Task: estimate the PBEsol result for Ca2Ir2In in Immm.
Answer: energy of formation -0.42 eV per atom